Simulation summary

Within r2SCAN+rVV10, Ag$_{3}$Hg$_{2}$Cl$_{8}$ (C2/m) is found to have a N(E$_{F}$) with SOC of 0.60 per eV per atom. A neutral missing Sr atom (v$_{Sr}$) in K2NiF4-type Sr$_{2}$MnO$_{4}$ (under strontium-rich conditions) was studied in r2SCAN+U, where its net magnetic moment change Δμ equals 2 μB. La$_{3}$TiSb$_{5}$ (P6$_{3}$/mcm) was studied in r2SCAN+rVV10, where its real part ε$_{1}$ of the complex permittivity for 633 nm light equals 5.5 and its imaginary relative permittivity (2nk) at 633 nm equals 19. Within r2SCAN, Zr$_{2}$S$_{3}$ (C2/m) is found to have a dω/dP of the highest-frequency phonon of 6.1 cm-1/GPa, a mode Grüneisen parameter γ(ω$_{max}$) of 1.34, a lowest mode gamma of vibrations at 50 cm-1 or higher of 0.74 and a bulk modulus (K) of 84 GPa. Rb2Na2Pb4SbAs3 (Cm) (-1% biaxial strain in the (001) plane) was studied in HSE06, where its calculated direct gap E$_{g}$,dir equals 0.955 eV, its reciprocal of the direction-averaged inverse hole effective mass equals 0.379 m0, its ΔE vs. the undeformed cell equals 0.944 meV atom⁻¹ and its average in-plane stress (σ$_{xx}$ + σ$_{yy}$)/2 (tensile > 0) equals -0.464 GPa. Within r2SCAN, Mg$_{2}$AgGa$_{2}$ (P4/mbm) is found to have a real part ε$_{1}$ of the complex permittivity for 633 nm light of -14 and an imaginary relative permittivity (2nk) at 633 nm of 32. a NbCuAl(100) slab (I4mm) (t$_{film}$ = 4.3 Å) was studied in r2SCAN, where its ⟨d$_{NN}$⟩ equals 2.495 Å, its film thickness t from the outermost nuclear positions equals 2.827 Å and its shortest interatomic distance equals 2.465 Å. Within r2SCAN, Y2ZnGa3 (Imm2) is found to have an average volume of yttrium atoms by Bader partitioning of 16.5 Å3, an average volume of zinc atoms by Bader partitioning of 19.8 Å3 and an average volume of gallium atoms by Bader partitioning of 22.8 Å3. Within r2SCAN + SOC, C$_{22}$H$_{10}$O$_{4}$ (P$\bar{1}$) is found to have a spin splitting of the valence band of 0.00 meV, a valence-band spin-splitting coefficient α of 0.00 eV Å, a spin splitting of the conduction band of 0.00 meV and a coefficient α of the linear-in-k spin splitting in the conduction band of 0.00 eV Å. Within PBEsol, Sr2LuNbO6 (C2/m) is found to have a CBM effective mass of 0.76 m0. Within r2SCAN+U, a randomly substituted solid solution of NiMgV$_{2}$O$_{7}$ (P2$_{1}$/c) is found to have a D$_{calc}$ of 3.89 g cm⁻³ and a deviation from Vegard's law, (V − V$_{Vegard}$)/V$_{Vegard}$ of -0.1 %. Within r2SCAN, a NaCl-type HoSe(100) slab (outermost layer HoSe, subsurface HoSe) is found to have an out-of-plane displacement of outer holmium atoms (positive away from the slab centre) of -0.20 Å and an out-of-plane displacement of outer selenium atoms (positive away from the slab centre) of 0.33 Å.